Compound; Space group; Theory; E_f [eV/atom]
TeOF2; P21; r2SCAN+rVV10; -1.87